DFT results

Crystal	Symmetry	Functional	Result
NASICON-type TlTi<sub>2</sub>(PO<sub>4</sub>)<sub>3</sub>	-	r²SCAN	rms displacement along one axis at 0 K (Tl) 0.047 Å; rms displacement along one axis at 0 K (Ti) 0.038 Å; rms displacement along one axis at 0 K (P) 0.039 Å; rms displacement along one axis at 0 K (O) 0.061 Å
cubic GeSi<sub>7</sub>	P-43m, No. 215	r²SCAN	rms displacement along one axis at 0 K (Ge) 0.040 Å; rms displacement along one axis at 0 K (Si) 0.048 Å
Sm2O2S	P-3m1	r²SCAN	rms displacement along one axis at 0 K (Sm) 0.031 Å; rms displacement along one axis at 0 K (O) 0.054 Å; rms displacement along one axis at 0 K (S) 0.049 Å
CdO	P63mc	r²SCAN	rms displacement along one axis at 0 K (Cd) 0.044 Å; rms displacement along one axis at 0 K (O) 0.060 Å
vacancy-ordered double perovskite Rb2ZrCl6	Fm-3m	r²SCAN+rVV10	rms displacement along one axis at 0 K (Rb) 0.061 Å; rms displacement along one axis at 0 K (Zr) 0.044 Å; rms displacement along one axis at 0 K (Cl) 0.068 Å
rhombohedral Na<sub>3</sub>CaMg<sub>3</sub>AlF<sub>14</sub>	R-3m, No. 166	r²SCAN	rms displacement along one axis at 0 K (Na) 0.075 Å; rms displacement along one axis at 0 K (Ca) 0.050 Å; rms displacement along one axis at 0 K (Mg) 0.049 Å; rms displacement along one axis at 0 K (Al) 0.044 Å; rms displacement along one axis at 0 K (F) 0.062 Å
orthorhombic RbFe<sub>2</sub>S<sub>3</sub>	Cmcm, No. 63	r²SCAN	rms displacement along one axis at 0 K (Rb) 0.060 Å; rms displacement along one axis at 0 K (Fe) 0.048 Å; rms displacement along one axis at 0 K (S) 0.059 Å
cubic Cu<sub>2</sub>ZnO<sub>4</sub>	Fd-3m, No. 227	r²SCAN	rms displacement along one axis at 0 K (Cu) 0.035 Å; rms displacement along one axis at 0 K (Zn) 0.040 Å; rms displacement along one axis at 0 K (O) 0.051 Å
rhombohedral diantimony triselenide	-	r²SCAN+rVV10	rms displacement along one axis at 0 K (Sb) 0.045 Å; rms displacement along one axis at 0 K (Se) 0.047 Å
orthorhombic LiAl(CN<sub>2</sub>)<sub>2</sub>	Pbcn, No. 60	r²SCAN	rms displacement along one axis at 0 K (Li) 0.094 Å; rms displacement along one axis at 0 K (Al) 0.046 Å; rms displacement along one axis at 0 K (C) 0.054 Å; rms displacement along one axis at 0 K (N) 0.059 Å
GaVF6	R-3	r²SCAN+U	rms displacement along one axis at 0 K (Ga) 0.037 Å; rms displacement along one axis at 0 K (V) 0.038 Å; rms displacement along one axis at 0 K (F) 0.061 Å
BaPd2O3	I41/amd	r²SCAN	rms displacement along one axis at 0 K (Ba) 0.041 Å; rms displacement along one axis at 0 K (Pd) 0.034 Å; rms displacement along one axis at 0 K (O) 0.060 Å
orthorhombic EuAl<sub>2</sub>Se<sub>4</sub>	Cccm, No. 66	r²SCAN+rVV10	rms displacement along one axis at 0 K (Eu) 0.041 Å; rms displacement along one axis at 0 K (Al) 0.052 Å; rms displacement along one axis at 0 K (Se) 0.044 Å
Sr2ScAlS5	Cmc21	r²SCAN	rms displacement along one axis at 0 K (Sr) 0.045 Å; rms displacement along one axis at 0 K (Sc) 0.047 Å; rms displacement along one axis at 0 K (Al) 0.052 Å; rms displacement along one axis at 0 K (S) 0.053 Å
rhombohedral Rb<sub>4</sub>CdCl<sub>6</sub>	R-3c, No. 167	r²SCAN+rVV10	rms displacement along one axis at 0 K (Rb) 0.056 Å; rms displacement along one axis at 0 K (Cd) 0.045 Å; rms displacement along one axis at 0 K (Cl) 0.064 Å
rhombohedral Cu<sub>2</sub>MgO<sub>4</sub>	R3m, No. 160	r²SCAN	rms displacement along one axis at 0 K (Cu) 0.037 Å; rms displacement along one axis at 0 K (Mg) 0.049 Å; rms displacement along one axis at 0 K (O) 0.054 Å
orthorhombic GdCuO<sub>3</sub>	Pnma, No. 62	r²SCAN	rms displacement along one axis at 0 K (Gd) 0.031 Å; rms displacement along one axis at 0 K (Cu) 0.037 Å; rms displacement along one axis at 0 K (O) 0.055 Å
trigonal Cr<sub>2</sub>SeS<sub>3</sub>	P3m1, No. 156	r²SCAN+rVV10	rms displacement along one axis at 0 K (Cr) 0.040 Å; rms displacement along one axis at 0 K (Se) 0.040 Å; rms displacement along one axis at 0 K (S) 0.048 Å
MnPd2	Pnma	r²SCAN	rms displacement along one axis at 0 K (Mn) 0.044 Å; rms displacement along one axis at 0 K (Pd) 0.036 Å
rhombohedral NiSn(BO<sub>3</sub>)<sub>2</sub>	R-3, No. 148	r²SCAN+U	rms displacement along one axis at 0 K (Ni) 0.038 Å; rms displacement along one axis at 0 K (Sn) 0.030 Å; rms displacement along one axis at 0 K (B) 0.050 Å; rms displacement along one axis at 0 K (O) 0.052 Å
pyrochlore iridate Y<sub>2</sub>Ir<sub>2</sub>O<sub>7</sub>	-	r²SCAN	rms displacement along one axis at 0 K (Y) 0.037 Å; rms displacement along one axis at 0 K (Ir) 0.024 Å; rms displacement along one axis at 0 K (O) 0.052 Å
monoclinic Ga<sub>2</sub>V<sub>2</sub>O<sub>7</sub>	C2/c, No. 15	r²SCAN+U	rms displacement along one axis at 0 K (Ga) 0.039 Å; rms displacement along one axis at 0 K (V) 0.040 Å; rms displacement along one axis at 0 K (O) 0.060 Å
Ag2CdSnTe4	I-42m	r²SCAN+rVV10	rms displacement along one axis at 0 K (Ag) 0.056 Å; rms displacement along one axis at 0 K (Cd) 0.050 Å; rms displacement along one axis at 0 K (Sn) 0.042 Å; rms displacement along one axis at 0 K (Te) 0.044 Å
cubic Pd<sub>3</sub>In	Pm-3m, No. 221	r²SCAN	rms displacement along one axis at 0 K (Pd) 0.038 Å; rms displacement along one axis at 0 K (In) 0.037 Å